| crystal | symmetry | method | result |
|---|---|---|---|
| L12 NbRu₃ | - | MACE-MPA-0 (machine-learned potential) | unit cell volume (4 atoms) 60.28 Å³ |
| NbIr₅Al₄ | No. 123 | HSE06 | unit cell volume 137.5 Å³; number of atoms in the cell 10; volume per atom 13.75 Å³ |
| NaTlO₂ | No. 166 | PBEsol | unit cell volume (hexagonal axes, 12 atoms) 161.9 Å³ |
| zinc-blende lithium iodide | - | SCAN+rVV10 | unit cell volume 254.2 Å³; number of formula units Z 4 |
| HfTa | Cmmm | r²SCAN+SOC | unit cell volume (Z = 2) 79.10 Å³; volume per atom 19.78 Å³ |
| Sm₃GaO₆ | No. 36 | r2SCAN | unit cell volume 572.0 Å³; number of atoms in the cell 40 |
| AgZnSn | No. 186 | LDA | unit cell volume 130.2 Å³; number of atoms in the cell 6; volume per atom 21.70 Å³ |
| Pt₂PdB | No. 74 | HSE06 | unit cell volume (16 atoms) 216.2 Å³ |